First-principles data

tetragonal MnGeS3 in #81 | r2SCAN+rVV10 | enthalpy of formation -0.68 eV atom⁻¹
tetragonal Rh2AgSn2 in #127 | r²SCAN | enthalpy of formation -0.32 eV atom⁻¹
rhombohedral ordered In1.5Ga0.5O3 in #146 | PBEsol | enthalpy of formation -1.68 eV atom⁻¹
CaLaMgAl2Si3O12(OH) in P21/m | r²SCAN | enthalpy of formation -3.17 eV atom⁻¹